DFT results

Compound  Space group  Functional  Bulk modulus [GPa]  experiment
C5H4BrNO  #33  r²SCAN+rVV10  14  -
LaNi2Cu4  #139  r2SCAN meta-GGA  128  -
Sc2Ni2Zn  #15  r2SCAN meta-GGA  111  -
Nb3P  #86  r2SCAN meta-GGA  204  -
Y4InGa3Se2  Pm  DFT (PBEsol)  76  -
CuAlSTe  #24  PET-OMat-S (machine-learned potential)  60  -
BaYGe4N7  #186  r2SCAN meta-GGA  157  -
Zr2RhIr  #6  r2SCAN meta-GGA  173  -
Ba3CuSb2O9  #36  r2SCAN meta-GGA  120  -
Mg3Rh3As  #166  r2SCAN meta-GGA  123  -
Pt3Ga2As  #62  r2SCAN meta-GGA  156  -
BaBiO3  #221  DFT (PBEsol)  120  BaBiO3 (C2/m): bulk modulus 157 GPa (high-pressure X-ray diffraction)
ScTiCu4Al2  I41/amd  r2SCAN meta-GGA  133  -
Sc2NiIn  #123  r2SCAN meta-GGA  90  -
Ti3Te4Se2  #156  r²SCAN+rVV10  32  -
Ba5In5O12  P-1  r2SCAN meta-GGA  100  -